| Formula | Space group | System | Functional | Remark | Result | measured |
|---|---|---|---|---|---|---|
| Na2O | Fm-3m | - | GGA-PBE | doubtful | hole mass (harmonic mean over directions) 4.854 m_e | - |
| MgAl2SnO6 | R32, #155 | - | LDA | - | hole mass (harmonic mean over directions) 0.692 m_e | - |
| Cs2AgSbCl6 double perovskite | Fm-3m | +3.6% biaxial strain in the (111) plane, other dimensions held | WC | - | hole mass (harmonic mean over directions) 0.399 m_e; energy relative to the unstrained cell 16.70 meV/atom; mean in-plane stress, positive in tension 2.293 GPa | - |
| sphalerite (zinc sulphide) | - | +3% biaxial strain parallel to (001), zero out-of-plane strain | GGA-PBEsol | - | hole mass (harmonic mean over directions) 0.367 m_e; energy relative to the unstrained cell 14.80 meV/atom | unstrained ZnS (zincblende, F-43m): hole mass 0.59 m_e (300 K) |
| CaMg2Sb2 | P-3m1, #164 | - | rev-vdW-DF2 | - | hole mass (harmonic mean over directions) 0.197 m_e | - |
| cristobalite-like boron phosphate | - | (001) in-plane biaxial strain of +1% | optB86b-vdW | doubtful | hole mass (harmonic mean over directions) 3.741 m_e | - |
| wurtzite CdS | P63mc | - | GGA-PBEsol | - | hole mass (harmonic mean over directions) 0.317 m_e | hole mass 0.8 m_e (300 K) |
| spinel Lu2CdSe4 | - | - | GGA-PBEsol | - | hole mass (harmonic mean over directions) 0.281 m_e | - |
| rubidium telluride | Fm-3m, #225 | with the lattice vectors of Rb2Se | r²SCAN | doubtful | hole mass (harmonic mean over directions) 1.908 m_e | - |
| B2NP | P3m1, #156 | +1.5% biaxial strain parallel to (0001), zero out-of-plane strain | LDA | - | hole mass (harmonic mean over directions) 0.338 m_e | - |
| gallium antimonide | - | at p = 1 GPa | MS2 | - | hole mass (harmonic mean over directions) 0.075 m_e | GaSb (F-43m) at ambient pressure: hole mass 0.4 m_e (298 K) |
| GaInP2 | P-4m2 | - | MS2 | - | hole mass (harmonic mean over directions) 0.208 m_e | - |
| BaCu2Se2 | I4/mmm, #139 | - | r2SCAN+SOC | - | hole mass (harmonic mean over directions) 0.353 m_e | - |
| zinc-blende boron phosphide | F-43m, #216 | (111) in-plane biaxial strain of -1.5% | GFN1-xTB (tight binding) | - | hole mass (harmonic mean over directions) 0.250 m_e; energy relative to the unstrained cell 7.190 meV/atom; mean in-plane stress, positive in tension -6.614 GPa | - |
| LaTaO4 | P-4m2 | - | LDA (VWN) | - | hole mass (harmonic mean over directions) 3.509 m_e | - |
| rock-salt lithium chloride | - | - | GGA-PBEsol | doubtful | hole mass (harmonic mean over directions) 1.108 m_e | - |
| Zn4Se2STe | Pm | +1.5% biaxial strain in the (010) plane | GGA-PBE | - | hole mass (harmonic mean over directions) 0.238 m_e | - |
| TiVO4 | P21/m | -3% biaxial strain in the (100) plane | PBE+U | doubtful: the cells may differ in a second way, such as a distortion that only some of them made, so their differences needn't come from the stated change | hole mass (harmonic mean over directions) 7.468 m_e | - |
| MgGaAlSe4 | I-4, #82 | - | LDA | - | hole mass (harmonic mean over directions) 0.393 m_e | - |
| LuInGaAlO6 | Cm, #8 | under uniaxial strain of +2.4% in the [010] direction | GGA-PBE | doubtful | hole mass (harmonic mean over directions) 2.442 m_e | - |
| GeHf3O8 | Pmmm, #47 | - | PBE+U | - | hole mass (harmonic mean over directions) 2.100 m_e | - |
| gadolinium scandate | P3m1, #156 | - | GGA-PBEsol | - | hole mass (harmonic mean over directions) 0.969 m_e; largest spin moment on one atom 6.766 μB | - |
| NaLi2P | Fm-3m, #225 | - | WC | - | hole mass (harmonic mean over directions) 0.363 m_e | - |
| β-cristobalite silicon dioxide | I-42d, #122 | - | LDA | - | hole mass (harmonic mean over directions) 3.389 m_e | - |